{"compound": "U₂Gd₃O₁₀", "space_group": "Cm", "method": "r2SCAN+U", "formation energy [eV per atom]": -3.7}
{"compound": "Ti7Al", "space_group": "P-6m2", "system": "spin-orbit: if heavy", "method": "linear response in r2SCAN", "electron-phonon coupling λ": 0.55}
{"compound": "rhombohedral NbKO₃", "space_group": "R3m", "method": "r2SCAN + SOC", "valence spin splitting [meV]": 0.00, "conduction spin splitting [meV]": 0.00, "conduction spin splitting coefficient α [eV Å]": 0.08}
{"compound": "ordered TiGe₀.₂₅Si₀.₇₅", "space_group": "P2₁/m", "method": "DFT-r2SCAN", "mean Bader basin volume (Ti) [Å³]": 10.8, "mean Bader basin volume (Ge) [Å³]": 20.0, "mean Bader basin volume (Si) [Å³]": 19.1}
{"compound": "CoLi₂OF₃", "space_group": "P4₁", "method": "r2SCAN+U", "energy above hull [meV/atom]": 93, "density [g/cm³]": 3.41}
{"compound": "AlAgTl₂Cl₆", "space_group": "P3̄m1", "method": "r2SCAN+rVV10", "electrons per atom (filled shells, Tl 6s)": 2.0, "band centre from the valence band top (filled shells, Tl 6s) [eV]": -3.55, "electrons per atom (filled shells, Tl 6p)": 0.7, "electrons per atom (filled shells, Ag 4d)": 9.9, "band centre from the valence band top (filled shells, Ag 4d) [eV]": -1.71, "electrons per atom (filled shells, Al 3p)": 1.6}
{"compound": "SnTiMnO₆", "space_group": "P4₂nm", "method": "r2SCAN+U shifted to the HSE06 gap", "refractive index at 589 nm (across c)": 2.44, "refractive index at 589 nm (along c)": 2.57}
{"compound": "AlInAg₂Te₄", "space_group": "I4̄", "method": "r2SCAN+rVV10 shifted to the HSE06 gap", "calculated onset above band gap [eV]": 0.10, "onset of direct absorption at 10 per μm [eV]": 2.38, "direct absorption at 589 nm [per μm]": 5.0, "efficiency of an ideal solar cell 0.5 μm thick by direct absorption [%]": 28.2}